{"compound": "NbNi₄Ga", "space_group": "C2/m, no. 12", "system": "(010) in-plane biaxial strain of +2%, no out-of-plane cell relaxation", "method": "SevenNet-0 (machine-learned potential)", "lowest optical phonon at the zone centre (negative if imaginary) [cm⁻¹]": 80.94}
{"compound": "β-vanadium(V) oxide", "system": "(001) in-plane biaxial strain of +2.4%, no out-of-plane cell relaxation", "method": "HSE06+D3(BJ)", "lowest optical phonon at the zone centre (negative if imaginary) [cm⁻¹]": 87.40}